DFT results

| compound | space group | system | functional | remark | energy relative to the FM-initialized state [meV per Fe atom] |
|---|---|---|---|---|---|
| CaFeTeO6 | P312 | spins up-up-down | B3PW91 | doubtful | -0.420 |